First-principles data

| crystal | symmetry | case | functional | workfunction [eV] |
|---|---|---|---|---|
| Ir₂ZrY₄ | C2/c | (100) face | r²SCAN | 2.79 |
| Al₈Cr₄La | I4/mmm | (110) face, LaCr₂ termination above 2 Al | r²SCAN | 3.43 |